Computed values

With r²SCAN, we obtain for EuAl3(BO3)4 (europium aluminium borate) in C2 (300 K) a frequency ω at which the normalized cumulative κL of 100 nm grains reaches 50% of 158 cm⁻¹ and a frequency ω at which the normalized cumulative κL of 100 nm grains reaches 90% of 364 cm⁻¹.

With r2SCAN+rVV10, we obtain for Sr3Si2P4 in C2/c (300 K) a frequency ω at which the normalized cumulative κL of 100 nm grains reaches 50% of 59 cm⁻¹ and a frequency ω at which the normalized cumulative κL of 100 nm grains reaches 90% of 144 cm⁻¹.

With r2SCAN+rVV10, we obtain for Ba4BiAsO in I4mm (300 K) a frequency ω at which the normalized cumulative κL of 100 nm grains reaches 50% of 44 cm⁻¹ and a frequency ω at which the normalized cumulative κL of 100 nm grains reaches 90% of 275 cm⁻¹.

With r²SCAN, we obtain for CsK2AuO2 in Pnma (300 K) a frequency ω at which the normalized cumulative κL of 100 nm grains reaches 50% of 32 cm⁻¹ and a frequency ω at which the normalized cumulative κL of 100 nm grains reaches 90% of 139 cm⁻¹.